compound, space group, system, theory, result
Sr2Ir4ZnGe3, "P-4m2, No. 115", -, r²SCAN, number of 5d electrons per iridium atom in filled states 8.3; Ir 5d-band center vs. EF (occupied states) -2.77 eV; number of 3d electrons per zinc atom in filled states 10; Zn 3d-band center vs. EF (occupied states) -7.30 eV; number of 4s electrons per germanium atom in filled states 1.5; Ge 4s-band center vs. EF (occupied states) -9.47 eV
AlB7P6As2, P3m1, -, HSE, theoretical band gap 0.00 eV
COTe, "R3m, No. 160", under 2 GPa pressure, HISS, average electron effective mass 0.77 m₀
CsTl2NpBr8, "P2/m, No. 10", -, r2SCAN+rVV10, net magnetic moment μ 0.00 Bohr magnetons per atom